First-principles data

* N1 V3 Zn3 (#227): DFT (r2SCAN) CIELAB lightness 76, a* (CIELAB colour) 0.00, CIELAB b* -1, chroma (C*$_{ab}$) 1
* BaNdMn2O6 (P4/mmm): r2SCAN+U CIELAB lightness 45, a* (CIELAB colour) 12, CIELAB b* 20, chroma (C*$_{ab}$) 23
* Cu2 La1 Ni1 (#160): DFT (r2SCAN) CIELAB lightness 80, a* (CIELAB colour) 0.00, CIELAB b* 4, chroma (C*$_{ab}$) 4
* Au3 Hf2 (#129): DFT (r2SCAN) CIELAB lightness 75, a* (CIELAB colour) -2, CIELAB b* -3, chroma (C*$_{ab}$) 3
* Fe1 Ni2 (#63): DFT (r2SCAN) CIELAB lightness 85, a* (CIELAB colour) 0.00, CIELAB b* 3, chroma (C*$_{ab}$) 3
* Cu1 Ge2 Pt3 Sc3 (#189): DFT (r2SCAN) CIELAB lightness 73, a* (CIELAB colour) -3, CIELAB b* -1, chroma (C*$_{ab}$) 3
* Cr4 Mo1 Pt1 (#216): DFT (r2SCAN) CIELAB lightness 84, a* (CIELAB colour) 0.00, CIELAB b* 0.00, chroma (C*$_{ab}$) 0.00
* Ba2 Ir1 La1 (#160): DFT (r2SCAN) CIELAB lightness 71, a* (CIELAB colour) -2, CIELAB b* 10, chroma (C*$_{ab}$) 10
* Pt4 Si1 (#87): DFT (r2SCAN) CIELAB lightness 80, a* (CIELAB colour) 1, CIELAB b* 9, chroma (C*$_{ab}$) 9
* Ga1 Ir1 Ru1 V1 (#216): DFT (r2SCAN) CIELAB lightness 80, a* (CIELAB colour) -1, CIELAB b* 2, chroma (C*$_{ab}$) 3
* As3 S2 Sc6 Te1 (#12): DFT (r2SCAN) CIELAB lightness 61, a* (CIELAB colour) 0.00, CIELAB b* -5, chroma (C*$_{ab}$) 5
* Ag5 Ga1 (#12): DFT (r2SCAN) CIELAB lightness 91, a* (CIELAB colour) 1, CIELAB b* 3, chroma (C*$_{ab}$) 4
* Pd3In8Ga (Pm-3m): DFT (r2SCAN) CIELAB lightness 88, a* (CIELAB colour) 0.00, CIELAB b* -2, chroma (C*$_{ab}$) 2
* In1 Ni12 Sb3 (#123): DFT (r2SCAN) CIELAB lightness 82, a* (CIELAB colour) 1, CIELAB b* 12, chroma (C*$_{ab}$) 12
* SrPtSn2 (P21/m): DFT (r2SCAN) CIELAB lightness 73, a* (CIELAB colour) -2, CIELAB b* -2, chroma (C*$_{ab}$) 3
* Rh4 Sb3 Sn1 (#6): DFT (r2SCAN) CIELAB lightness 77, a* (CIELAB colour) 0.00, CIELAB b* 5, chroma (C*$_{ab}$) 5